{"compound": "Mg2AuAl", "space_group": "P6_3/mmc, no. 194", "method": "r2SCAN", "reflectance at 450 nm [%]": 60, "reflectance at 550 nm [%]": 61, "reflectance at 633 nm [%]": 59, "reflectance at 650 nm [%]": 59}
{"compound": "SrSO4", "space_group": "P6422", "method": "r2SCAN", "one-dimensional rms displacement of Sr atoms at 298 K [Å]": 0.097, "one-dimensional rms displacement of S atoms at 298 K [Å]": 0.096, "one-dimensional rms displacement of O atoms at 298 K [Å]": 0.125}
{"compound": "C10H12AgF3N2O2", "space_group": "P-1", "method": "r2SCAN+rVV10", "K0 [GPa]": 20}
{"compound": "BiTa7O19", "space_group": "P6322", "method": "HSE06", "computed band gap [eV]": 4.3}
{"compound": "ZnSb2F8", "space_group": "C2/m", "method": "r2SCAN+rVV10", "hull distance [meV atom⁻¹]": 24, "cohesive energy [eV atom⁻¹]": 3.82, "volumetric mass density [g/cm^3]": 4.93, "formation energy E_f calculated with spin–orbit coupling (SOC) [eV atom⁻¹]": -2.507}
{"compound": "LaNbO4", "space_group": "I4_1/a, no. 88", "system": "interstitial lanthanum (La_i)", "method": "r2SCAN with HSE06 band edges", "ε(3+/2+) − Ev [eV]": 3.50, "Ec − ε(3+/2+) [eV]": 2.28}
{"compound": "TiMo2Sn", "space_group": "Ama2, no. 40", "method": "r2SCAN", "remark": "metallic, and in good metals electrons carry most of the heat", "B/G": 2.15, "longitudinal sound velocity [km/s]": 5.94, "shear sound velocity [km/s]": 3.18, "average speed of sound [km/s]": 3.56, "Debye characteristic temperature [K]": 414, "κ_min [W/m·K]": 1.0}
{"compound": "Ca3NiC4", "space_group": "C2/m", "method": "r2SCAN", "absorption cross section per unit volume of a small sphere in water from 400 to 700 nm [μm²/μm³]": 17, "absorption cross section per unit volume of a small sphere in water from 700 to 1350 nm [μm²/μm³]": 14}
{"compound": "BaHN", "space_group": "I4mm, no. 107", "method": "OFR2", "computed band gap [eV]": 1.7}
{"compound": "Mg4Ir2B3", "space_group": "C2/m, no. 12", "system": "193Ir Mössbauer effect", "method": "r2SCAN", "Ir isomer shift relative to Ir metal [mm/s]": 1.20}
{"compound": "SrPt2Zn2", "space_group": "P4/nmm, no. 129", "method": "r2SCAN", "EFG tensor eigenvalue Vzz for Sr [×10²¹ V/m²]": 0.43, "EFG asymmetry parameter η at the Sr site": 0.00, "unsigned quadrupole coupling constant (QCC) of Sr [MHz]": 3.17, "highest pure quadrupole resonance frequency of strontium [MHz]": 0.528}
{"compound": "Cs2Li6HfTe6", "space_group": "R-3, no. 148", "method": "r2SCAN+rVV10", "K0 [GPa]": 16}